DFT results

When ScMnNi4 (P63mc) is calculated with DFT (r2SCAN), the largest atomic moment is 4.01 μB, the magnetisation is 0.88 T, the size of the spin polarisation at Fermi level is 56 % and the lead of parallel spins over the best other order is 14 meV per magnetic atom.
When Mn3Zn (Pm-3n) is calculated with DFT-PBE, the largest atomic moment is 1.96 μB, the magnetisation is 0.00 T, the size of the spin polarisation at Fermi level is 0.0 % and the lead of parallel spins over the best other order is -89 meV per magnetic atom.